First-principles data

1. FePdSe₄ in C2/m, No. 12: r2SCAN+rVV10 elastic constant (C11) 72.7 GPa, elastic constant (C12) 26.4 GPa, elastic constant (C13) 48.1 GPa, elastic constant (C22) 121 GPa, elastic constant (C23) 50.0 GPa, elastic constant (C33) 91.5 GPa
2. Ca₄Mg₃Zn₂ in C2/m, No. 12: DFT (r2SCAN) elastic constant (C44) 26.0 GPa, elastic constant (C55) 12.5 GPa, elastic constant (C66) 28.7 GPa, elastic constant (C15) -1.2 GPa, elastic constant (C25) -1.5 GPa, elastic constant (C35) 7.0 GPa
3. Rb₂KPuO₅ in Immm, No. 71: DFT (r2SCAN) elastic constant (C11) 115 GPa, elastic constant (C12) 21.9 GPa, elastic constant (C13) 25.7 GPa, elastic constant (C22) 57.9 GPa, elastic constant (C23) 26.4 GPa, elastic constant (C33) 96.7 GPa
4. Ca10(AsO4)6S in P-3: DFT (r2SCAN) elastic constant (C11) 129 GPa, elastic constant (C12) 54.3 GPa, elastic constant (C13) 57.9 GPa, elastic constant (C33) 156 GPa, elastic constant (C44) 39.8 GPa, elastic constant (C14) -0.9 GPa
5. BaSn₄(PO₄)₆ in R3̄, No. 148: DFT (r2SCAN) elastic constant (C11) 112 GPa, elastic constant (C12) 17.1 GPa, elastic constant (C13) 54.0 GPa, elastic constant (C33) 180 GPa, elastic constant (C44) 65.9 GPa, elastic constant (C14) -8.2 GPa
6. Pd₄Zn₃In in R3̄m, No. 166: DFT (r2SCAN) (remark: elastically unstable) elastic constant (C11) 221 GPa, elastic constant (C12) 128 GPa, elastic constant (C13) 110 GPa, elastic constant (C33) 204 GPa, elastic constant (C44) 25.8 GPa, elastic constant (C14) -36.9 GPa
7. V2WO8 in Cm: DFT (r2SCAN) elastic constant (C44) 37.2 GPa, elastic constant (C55) 50.4 GPa, elastic constant (C66) 58.1 GPa, elastic constant (C15) 7.8 GPa, elastic constant (C25) -4.0 GPa, elastic constant (C35) -2.2 GPa
8. Zr3NiAl3Ge2 in P-62m: DFT (r2SCAN) elastic constant (C11) 200 GPa, elastic constant (C12) 107 GPa, elastic constant (C13) 85.9 GPa, elastic constant (C33) 232 GPa, elastic constant (C44) 105 GPa
9. ordered CdSnAs₁.₅P₀.₅ in C2, No. 5: r2SCAN+rVV10 elastic constant (C44) 35.6 GPa, elastic constant (C55) 23.4 GPa, elastic constant (C66) 37.4 GPa, elastic constant (C15) -9.9 GPa, elastic constant (C25) 0.5 GPa, elastic constant (C35) 9.5 GPa
10. LaAu₂In₄ in Pnma, No. 62: DFT (r2SCAN) elastic constant (C44) 39.9 GPa, elastic constant (C55) 32.1 GPa, elastic constant (C66) 34.3 GPa
11. Bi₂O(SO₄)₂ in P1̄, No. 2: DFT (r2SCAN) elastic constant (C11) 121 GPa, elastic constant (C12) 19.0 GPa, elastic constant (C13) 16.0 GPa, elastic constant (C22) 81.5 GPa, elastic constant (C23) 22.9 GPa, elastic constant (C33) 81.1 GPa
12. C9H15BN8 in P-1: r2SCAN+rVV10 elastic constant (C45) -0.5 GPa, elastic constant (C46) 1.5 GPa, elastic constant (C56) -1.2 GPa
13. Zn3WN4 in I-42m: DFT (r2SCAN) elastic constant (C11) 225 GPa, elastic constant (C12) 130 GPa, elastic constant (C13) 133 GPa, elastic constant (C33) 221 GPa, elastic constant (C44) 87.9 GPa, elastic constant (C66) 90.8 GPa
14. BaSiB₂Se₆ in P1, No. 1: DFT (r2SCAN) elastic constant (C11) 95.2 GPa, elastic constant (C12) 16.3 GPa, elastic constant (C13) 22.8 GPa, elastic constant (C22) 90.8 GPa, elastic constant (C23) 13.8 GPa, elastic constant (C33) 82.2 GPa
15. BaWO4 in P21/m: DFT (r2SCAN) elastic constant (C11) 71.1 GPa, elastic constant (C12) 87.5 GPa, elastic constant (C13) 17.9 GPa, elastic constant (C22) 198 GPa, elastic constant (C23) 34.8 GPa, elastic constant (C33) 93.9 GPa
16. BaLa₅Te₆ in C2/m, No. 12: r2SCAN+rVV10 elastic constant (C11) 88.1 GPa, elastic constant (C12) 29.3 GPa, elastic constant (C13) 47.5 GPa, elastic constant (C22) 89.5 GPa, elastic constant (C23) 47.2 GPa, elastic constant (C33) 70.8 GPa
17. Dy₂NiSn₆ in Cmmm, No. 65: DFT (r2SCAN) elastic constant (C44) 40.1 GPa, elastic constant (C55) 60.6 GPa, elastic constant (C66) 45.2 GPa
18. Ti₂O(PO₄)₂ in P1̄, No. 2: DFT (r2SCAN) elastic constant (C44) 24.2 GPa, elastic constant (C55) 42.1 GPa, elastic constant (C66) 23.7 GPa, elastic constant (C14) 2.8 GPa, elastic constant (C15) 33.1 GPa, elastic constant (C16) 10.0 GPa
19. Sr₄Pd₅Zn₃ in P6̄m2, No. 187: DFT (r2SCAN) elastic constant (C11) 106 GPa, elastic constant (C12) 65.5 GPa, elastic constant (C13) 37.0 GPa, elastic constant (C33) 58.6 GPa, elastic constant (C44) 24.6 GPa
20. LaIr in P6₃/mmc, No. 194: DFT (r2SCAN) elastic constant (C11) 138 GPa, elastic constant (C12) 77.4 GPa, elastic constant (C13) 78.2 GPa, elastic constant (C33) 154 GPa, elastic constant (C44) 30.0 GPa
21. CaHf(PO₄)₂ in C2/m, No. 12: DFT (r2SCAN) elastic constant (C11) 110 GPa, elastic constant (C12) 52.3 GPa, elastic constant (C13) 31.1 GPa, elastic constant (C22) 229 GPa, elastic constant (C23) 59.6 GPa, elastic constant (C33) 114 GPa
22. SrCo₂Al₉ in P6/mmm, No. 191: DFT (r2SCAN) elastic constant (C11) 173 GPa, elastic constant (C12) 57.6 GPa, elastic constant (C13) 44.9 GPa, elastic constant (C33) 180 GPa, elastic constant (C44) 78.0 GPa
23. Nb₃W(PO₄)₆ in R3, No. 146: r2SCAN+U elastic constant (C15) -3.0 GPa
24. Co₃RhAs₄ in Pm, No. 6: DFT (r2SCAN) elastic constant (C11) 281 GPa, elastic constant (C12) 122 GPa, elastic constant (C13) 114 GPa, elastic constant (C22) 261 GPa, elastic constant (C23) 109 GPa, elastic constant (C33) 225 GPa